DFT results

r2SCAN meta-GGA run on Li2PtP (P63/mmc) finished: volume of the unit cell (8 atoms) = 118.1 Å³
r2SCAN meta-GGA run on CsNiBr3 (P6_3/mmc, #194) finished: unit cell volume (Z = 2) = 311.4 Å³
r²SCAN+rVV10 run on BiIn3Te6 (P-31m, #162) finished: cell volume V = 730.8 Å³, number of formula units Z = 2
r2SCAN meta-GGA run on Cu2InGaSe4 (I-4) finished: cell volume V = 370.7 Å³, number of formula units Z = 2, volume per atom = 23.17 Å³
PET-OMat-S (machine-learned potential) run on BaCaAs2 (P-62m, #189) finished: cell volume V = 383.4 Å³, number of formula units Z = 3
r2SCAN meta-GGA run on Y5Cu4Ga (P4/mmm, #123) finished: volume of the unit cell (Z = 1) = 211.7 Å³, volume per atom = 21.17 Å³
r²SCAN+U run on Mg30AlVO32 (P4/mmm, #123) finished: unit cell volume = 602.2 Å³, number of formula units Z = 1
MACE-MPA-0 (machine-learned potential) run on VSi (Cmmm, #65) finished: unit-cell volume (4 atoms) = 52.00 Å³
OFR2 run on ordered TiSi0.5Ge0.5 (Cmmm, #65) finished: unit cell volume (8 atoms) = 120.2 Å³
GGA-PBEsol run on CrS2 (Fd-3m, #227) finished: conventional cell volume = 805.8 Å³, number of formula units Z = 16
rigid-ion Morse (force field) run on MgZnO2 (P3m1, #156) finished: unit cell volume = 142.1 Å³, number of formula units Z = 3
rigid-ion Morse (force field) run on Ba2TiSnO6 (P4mm) (remark: doubtful) finished: unit-cell volume (Z = 1) = 134.1 Å³, volume per atom = 13.41 Å³
PET-OMat-S (machine-learned potential) run on LaAuZnSb2 (P3m1, #156) finished: volume of the unit cell = 142.5 Å³, number of atoms in the cell = 5, volume per atom = 28.49 Å³
r²SCAN+rVV10 run on Ag2TeBr6 (R-3, #148) finished: volume of the unit cell (hexagonal axes, Z = 3) = 783.0 Å³, volume per atom = 29.00 Å³
MACE-MPA-0 (machine-learned potential) run on chalcopyrite AgGaS2 finished: unit cell volume (Z = 4) = 355.5 Å³
r2SCAN meta-GGA run on CsCl-type LiHg (Pm-3m) finished: unit-cell volume (Z = 1) = 36.54 Å³, volume per atom = 18.27 Å³